When BaSrAsI (P-3m1) is calculated with r2SCAN, the computed least direct gap is 1.65 eV.
When silver antimony diselenide (Fd-3m) is calculated with HSE06, the computed least direct gap is 1.33 eV.